Calculated properties

When SeO2 (selenolite, tetragonal, P42/mbc) is measured, the density is 4.161 g/cm³ (299 K, X-ray diffraction). r2SCAN+rVV10 gives beta-SeO2 in #26 a mass per unit volume of 4.41 g/cm3, an E_hull (compound itself excluded from the hull) of -194 meV atom⁻¹ and a cohesive energy (E_coh) of 3.55 eV/atom. r2SCAN meta-GGA gives RhPdAs in P-62m a mass per unit volume of 10.59 g/cm3, a cohesive energy (E_coh) of 4.62 eV/atom and a density of states at the Fermi level of 0.24 per eV per atom. r2SCAN+U predicts that Fe4Sr4O11 in #139 has a mass per unit volume of 5.33 g/cm3 and an E_hull (compound itself excluded from the hull) of 10 meV atom⁻¹. r2SCAN meta-GGA predicts that ErPdB4 in Imma has a mass per unit volume of 8.08 g/cm3 and a density of states at the Fermi level of 0.196 per eV per atom. DFT (PBE) predicts that Zn3Nb2Zr3 in #193 has a mass per unit volume of 7.33 g/cm3, an E_hull (compound itself excluded from the hull) of 54 meV atom⁻¹, a cohesive energy (E_coh) of 4.65 eV/atom and a density of states at the Fermi level of 0.75 per eV per atom. r2SCAN+rVV10 gives NiCs2P2 in #63 a mass per unit volume of 4.41 g/cm3, an E_hull (compound itself excluded from the hull) of -39 meV atom⁻¹ and a cohesive energy (E_coh) of 3.32 eV/atom. r2SCAN meta-GGA predicts that Ti2B2C in #166 has a mass per unit volume of 4.68 g/cm3, an E_hull (compound itself excluded from the hull) of 11 meV atom⁻¹, a cohesive energy (E_coh) of 6.92 eV/atom and a density of states at the Fermi level of 0.13 per eV per atom. r2SCAN meta-GGA gives Na2IrO3 in Immm a mass per unit volume of 6.44 g/cm3, a cohesive energy (E_coh) of 4.23 eV/atom and a density of states at the Fermi level of 0.164 per eV per atom.